First-principles data

HISS+SOC run on HfMoZr4N6 (space group Pm), +1.2% uniaxial strain along [001] finished: calculated bandgap = 0.00 eV
DFT-r2SCAN run on La2MgPt4Sn3 (space group P-4m2) finished: ħω_p (intraband, unscreened) = 3.68 eV, unscreened plasma energy (minimum over polarisation directions) = 2.38 eV, energy of the lowest-lying plasmon = 12.12 eV, plasmonic figure of merit −ε′/ε″ at 633 nm = 0.13, solar absorptance of an opaque sample = 43 %, luminous transmittance T_lum for a 10 nm thin film = 35 %
DFT-r2SCAN run on TaRuRhAl (space group F-43m) finished: orbital-resolved DOS at E_F for Ta 5d (eV⁻¹ per Ta atom) = 0.66, orbital-resolved DOS at E_F for Ru 4d (eV⁻¹ per Ru atom) = 0.65, orbital-resolved DOS at E_F for Rh 4d (eV⁻¹ per Rh atom) = 0.75, orbital-resolved DOS at E_F for Al 3p (eV⁻¹ per Al atom) = 0.21
r2SCAN+D4 run on Pb4(BO3)2(SO4) (space group P21/c) finished: ΔH_f = -1.84 eV per atom
DFT-PBEsol run on TaMoVCrC2 (space group P4mm), +2% uniaxial strain along [110], other dimensions held finished: frequency of the lowest Γ-point optical mode (negative values denote imaginary frequencies) = 139.4 cm⁻¹
r2SCAN+U run on Tl2CdCoF6 (space group P2/m) finished: maximum sphere-projected spin moment = 2.63 μ_B
evGW@r2SCAN run on kesterite BeCu2SnSe4 finished: calculated bandgap = 1.05 eV
r2SCAN + SOC run on InTa(PO4)2(SO4) (space group Cc) finished: valence-band spin-splitting energy = 1 meV, conduction band spin-splitting energy = 0.00 meV
DD-r2SCANH run on CaCu2SiS4 (space group I-42m), Pd substituting for Cu, 1 in 8 (remark: doubtful) finished: calculated largest energy gap near the Fermi level = 1.472 eV
DFT-PBEsol run on beta-silicon nitride (space group P63/m), -1.6% [0001] uniaxial strain finished: average transverse strain = 0.304 %
DFT-r2SCAN run on ScPtGaGe (space group Amm2) finished: absorption cross section per particle volume (C_abs/V) for a small sphere immersed in water, 400 to 700 nm = 13 μm²/μm³, absorption cross section per particle volume (C_abs/V) for a small sphere immersed in water, 700 to 1350 nm = 4.2 μm²/μm³
DFT-r2SCAN run on potassium hexafluorobismuthate (space group P42/mcm) finished: 11 component of the elastic stiffness tensor in Voigt notation = 30.0 GPa, 12 component of the elastic stiffness tensor in Voigt notation = 21.0 GPa, 13 component of the elastic stiffness tensor in Voigt notation = 16.2 GPa, 33 component of the elastic stiffness tensor in Voigt notation = 24.3 GPa, 44 component of the elastic stiffness tensor in Voigt notation = 0.5 GPa, 66 component of the elastic stiffness tensor in Voigt notation = 9.8 GPa
DFT-HSE06 run on Rb2CaThSe4 (space group P2/m) finished: calculated bandgap = 2.76 eV
DFT-r2SCAN run on La2BiAsO6 (space group Cmc21) finished: Bi 6p orbital occupancy per atom = 1.4, centroid of the occupied Bi 6p PDOS (E_VBM = 0) = -3.55 eV, As 4s orbital occupancy per atom = 1.3, centroid of the occupied As 4s PDOS (E_VBM = 0) = -7.19 eV, As 4p orbital occupancy per atom = 1.7, centroid of the occupied As 4p PDOS (E_VBM = 0) = -4.07 eV
DFT-HSE06 run on RhPSe (space group P213), at 10 GPa finished: volume = 15.3 A^3/atom
DFT-PBEsol run on Ba2BO3Cl (space group P-3m1) finished: average electron effective mass = 0.53 m0